Within r²SCAN, calcium on the indium site in chalcopyrite copper indium telluride (on 1 of 8 sublattice sites) is found to have an average nearest-neighbor distance at the 4-coordinate dopant site of 2.997 Å and a ΔV_atom/V_atom of 1.207 %.